We ran HSE06 hybrid DFT on La4Ti3O12 (R-3) and found that its ΔHf is -3.48 eV/atom.
When Cr3Mn3O8 (C2/m) is calculated with r2SCAN+U, the ΔHf is -2.26 eV/atom.
We ran PET-OMat-S (machine-learned potential) on CuNi2InSb (P3m1) and found that its ΔHf is -0.11 eV/atom.
When NH4CuF3 (Fdd2) is calculated with r2SCAN+U, the ΔHf is -1.24 eV/atom.
We ran r2SCAN meta-GGA on GaCo4Nb (F-43m) and found that its ΔHf is -0.06 eV/atom.
We ran r2SCAN+rVV10 on Cs2TiPo3 (Cmcm) and found that its ΔHf is -0.91 eV/atom.
We ran r2SCAN+rVV10 on GaBi (gallium bismuthide) (Cmcm) and found that its ΔHf is 0.14 eV/atom.
When Hg7Al (Fm-3m) is calculated with HSE06 hybrid DFT, the ΔHf is 0.10 eV/atom.
We ran PBEsol+D3(BJ) on AlGa2PN2 (Imm2) (remark: doubtful: it includes the strain energy of another functional's geometry) and found that its ΔHf is -0.55 eV/atom.
We ran r2SCAN meta-GGA on IrRhSrGe2 (P4/nmm) and found that its ΔHf is -0.72 eV/atom.
When Hf3C2P (P63/mmc) is calculated with r2SCAN meta-GGA, the ΔHf is -1.20 eV/atom.
We ran DFT-LDA on YPt2Ag (I4/mmm) and found that its ΔHf is -0.78 eV/atom.
When VCaO3F (Pnma) is calculated with r2SCAN meta-GGA, the ΔHf is -3.14 eV/atom.
We ran r2SCAN meta-GGA on Ba2PN3 (Cmce) and found that its ΔHf is -1.07 eV/atom.
We ran r2SCAN meta-GGA on FeGe16Si6O48P (P1) and found that its ΔHf is -2.08 eV/atom.
We ran r2SCAN meta-GGA on Zn4Rh2Ca (P4_2/mnm) and found that its ΔHf is -0.40 eV/atom.